Ta5Ru [Cmmm]
functional: PBEsol+DMFT
electronic specific-heat coefficient γ: 11.076 mJ/(mol K²)